According to hybrid DFT (HSE06), BaPtZn2Sn (I4mm, #107) has a conventional cell volume (Z = 2) of 235.5 Å³ and a volume per atom of 23.55 Å³. According to DFT (PBEsol), Sm2IrAg (P21/m, #11) has a conventional cell volume (8 atoms) of 187.8 Å³.